Computed values

r2SCAN gives CoAlGe (Pnma) a calculated band gap of 0.00 eV.

r2SCAN+rVV10 predicts that I222 Ag2BaSnSe4(010) on C2/m As2Te3(001) has a work of separation of 0.23 J/m², a shortest distance across of 3.16 Å and an interface dipole of 0.00 eV.

r2SCAN+rVV10 with HSE06 band edges gives the orthorhombic Ca$_2$SiO$_4$(010)/rhombohedral RbLuSe$_2$(10$\bar{1}$4) interface a valence offset (film less substrate) of -2.39 eV and a conduction offset (film less substrate) of 0.888 eV.

r2SCAN predicts that orthorhombic AlMn$_4$V$_3$ (Pmmm) has a nearest neighbours (V–Mn) of 2.56 Å and a nearest neighbours (Mn–Al) of 2.60 Å.

PBEsol gives TaVIr6Al4 (I4/mmm) a bulk modulus of 265 GPa.

r2SCAN gives BaPt2Zn4 (P42/mnm) a formation energy of -0.59 eV per atom.

Experimentally, NaBr (Fm-3m) has a zone-centre TO phonon of 134 cm⁻¹ (infrared reflectivity oscillator fit). optB88-vdW gives rock-salt sodium bromide (Fm$\bar{3}$m) a TO phonon at Γ of 141 cm⁻¹.

vdW-DF2 predicts that monoclinic C$_2$H$_4$N$_2$S$_2$ (P2$_1$/c) (external pressure of 2 GPa) (remark: doubtful) has a hole mass (harmonic mean over directions) of 2.426 m_e.

r2SCAN+rVV10 shifted to the HSE06 gap gives orthorhombic Au$_4$Br$_3$Cl (Cmm2) a calculated onset above band gap of 0.48 eV, an onset of direct absorption at 10 per μm of 3.53 eV, a direct absorption at 589 nm of 0.00 per μm and an efficiency of an ideal solar cell 0.5 μm thick by direct absorption of 5.2 %.

PBEsol predicts that the (100) surface plane of orthorhombic iridium diboride (Pmmn) (t$_{film}$ = 7.8 Å) has a surface energy of 2.13 J/m².

r2SCAN + spin-orbit coupling predicts that RbTl(BH4)2 (R-3m) has a valence spin splitting of 0.00 meV, a valence spin splitting coefficient α of 0.00 eV Å, a conduction spin splitting of 0.00 meV and a conduction spin splitting coefficient α of 0.00 eV Å.

r2SCAN gives hexagonal BeLa$_3$S$_7$V (P6$_3$) a volume of 22.4 Å³ per atom.

r2SCAN predicts that orthorhombic AlNb$_{12}$Zn$_3$ (Pmmm) has a colour CIELAB (L*) of 82, a colour CIELAB (a*) of 3, a colour CIELAB (b*) of 2 and a colour CIELAB (C*) of 3.

r2SCAN+U gives triclinic calcium manganese pyrophosphate (P$\bar{1}$) an electron effective mass of 0.53 electron masses.

r2SCAN+D4+SOC gives C12H8AuN5O3 (C2) (ε_biax = +0.75% in the (001) plane) a calculated band gap of 1.47 eV.

PET-OMat-S (machine-learned potential) gives Ti4PAsBi2 (P2/m) (remark: without LO-TO splitting) a highest zone-center phonon of 414 cm⁻¹.

r2SCAN+rVV10 predicts that La5P4F (I4) has a mean Bader charge (La) of 1.63 e, a mean Bader charge (P) of -1.81 e and a mean Bader charge (F) of -0.88 e.

r2SCAN + spin-orbit coupling predicts that electrons as charge carriers in L12 Al$_3$Lu (remark: The undoped crystal's own electrons and holes change the coefficient by 10 μV/K or more up to 10²¹ per cm³ at 300 K, up to 10²¹ at 600 K and up to 10²¹ at 900 K, and the second set's often at heavier doping and lower temperature too. Those values, of which some even have their sign reversed, hang on the overlap, and on giving electrons and holes the same relaxation time. r2SCAN can close a real gap. HSE06 gives these bands no gap) has a Seebeck coefficient at 900 K (doping 1e+18 per cm³) of 0 μV/K, a Seebeck coefficient at 900 K (doping 1e+19 per cm³) of 0 μV/K, a Seebeck coefficient at 900 K (doping 1e+20 per cm³) of 0 μV/K and a Seebeck coefficient at 900 K (doping 1e+21 per cm³) of 0 μV/K.

r2SCAN+rVV10 predicts that monoclinic Br$_2$HfI$_2$ (P2/c) has a formation energy of -1.29 eV per atom.

r2SCAN predicts that triclinic As$_{16}$Hg$_3$Mg (P1) has a magnetic moment of 0.00 μB per atom.

PBEsol gives tetragonal MgS$_2$SeZn$_2$ (I$\bar{4}$m2) (remark: without LO-TO splitting) a highest zone-center phonon of 363 cm⁻¹.

r2SCAN gives chalcopyrite cadmium germanium arsenide ((100) biaxial strain, ε = -2.4%) a volume of 24.7 Å³ per atom.

r2SCAN predicts that tetragonal Ag$_2$La$_3$Zn (P4/mmm) has a unscreened plasma energy of free electrons of 3.94 eV, a least unscreened plasma energy over polarisations of 3.06 eV, a lowest plasmon of 11.29 eV, a plasmonic quality −ε1/ε2 at 633 nm of 0.32, a sunlight absorbed by an opaque piece of 39 % and a daylight through a 10 nm film of 30 %.

MACE-MPA-0+D3(BJ) (machine-learned potential) gives trigonal Al$_2$CdGeO$_6$ (P$\bar{3}$m1) (remark: without LO-TO splitting) a highest zone-center phonon of 822 cm⁻¹.